Task: estimate the r²SCAN result for GeS4Y6 in Cmcm.
Answer: conventional cell volume (Z = 4) 1003 Å³ and volume per atom 22.80 Å³

Q: What does PET-OMat-S (machine-learned potential) give for In6P4AsSb in P3m1?
A: The conventional cell volume (12 atoms) is 342.3 Å³.

Q: What does r²SCAN give for W3Ti in Pm-3n?
A: The conventional cell volume (8 atoms) is 128.8 Å³.

Q: What does PET-MAD-S 1.6 (machine-learned potential) give for Ga2In2P3Sb in R3m?
A: The conventional cell volume (hexagonal axes, 24 atoms) is 598.3 Å³ and the volume per atom is 24.93 Å³.

Task: estimate the HSE06 result for thallium pyrovanadate in P-3m1.
Answer: conventional cell volume 246.0 Å³, number of formula units Z 1 and volume per atom 18.92 Å³

Q: What does PBE+D3(BJ) give for AlTaCl8 in P2?
A: The conventional cell volume is 276.5 Å³ and the number of atoms in the cell is 10.

Q: What does r²SCAN give for C3KN3Nb in P-3m1?
A: The conventional cell volume is 281.3 Å³, the number of formula units Z is 2 and the volume per atom is 17.58 Å³.

Q: What does r²SCAN give for HgMg3S2Se4Zn2 in P1?
A: The conventional cell volume (12 atoms) is 291.6 Å³ and the volume per atom is 24.30 Å³.

Task: estimate the HSE06 result for Ni3Ti in Fmmm.
Answer: conventional cell volume 182.5 Å³ and number of atoms in the cell 16

Task: estimate the r²SCAN result for Ge4Si3Ta in P-43m.
Answer: conventional cell volume 180.9 Å³ and number of formula units Z 1

Q: What does PBEsol give for rubidium magnesium fluoride in Pm-3m?
A: The conventional cell volume (5 atoms) is 66.95 Å³ and the volume per atom is 13.39 Å³.

Task: estimate the r2SCAN+U result for Be15Cr2O18 in P-31m.
Answer: conventional cell volume 514.5 Å³ and number of atoms in the cell 70

Q: What does HSE06+D3 give for Lu2S2Te in Immm?
A: The conventional cell volume is 271.1 Å³ and the number of formula units Z is 2.

Task: estimate the MACE-MPA-0 (machine-learned potential) result for YInGa2O6 in R3.
Answer: conventional cell volume (hexagonal axes, Z = 3) 351.4 Å³

Q: What does PET-MAD-S 1.6 (machine-learned potential) give for ZnLaYAl in F-43m?
A: The conventional cell volume is 404.8 Å³ and the number of formula units Z is 4.

Q: What does PET-OMat-S (machine-learned potential) give for Ba2PbHf3O9 in P4/mmm?
A: The conventional cell volume (15 atoms) is 220.0 Å³.

Task: estimate the PET-MAD-S 1.6 (machine-learned potential) result for As4CuLiNa10 in P2/m.
Answer: conventional cell volume 366.5 Å³ and number of atoms in the cell 16

Q: What does PET-OMat-S (machine-learned potential) give for In6NP3Sb2 in P3m1?
A: The conventional cell volume (12 atoms) is 332.1 Å³.

Q: What does r2SCAN+rVV10 give for AsLa4NSe2 in P2/m?
A: The conventional cell volume is 207.8 Å³, the number of atoms in the cell is 8 and the volume per atom is 25.97 Å³.

Task: estimate the r²SCAN result for IrLi2O4 in C2/m.
Answer: conventional cell volume (Z = 2) 154.6 Å³

Q: What does r²SCAN give for BaCuO5Yb2 in Pnma?
A: The conventional cell volume (Z = 4) is 476.6 Å³.

Task: estimate the r²SCAN result for Ag2CdS4Ti in I-4.
Answer: conventional cell volume 373.4 Å³, number of formula units Z 2 and volume per atom 23.34 Å³

Task: estimate the MS2 result for bcc chromium.
Answer: conventional cell volume 24.26 Å³ and number of atoms in the cell 2

Task: estimate the r²SCAN result for B2BeO4 in Pmn21.
Answer: conventional cell volume 97.58 Å³ and number of atoms in the cell 14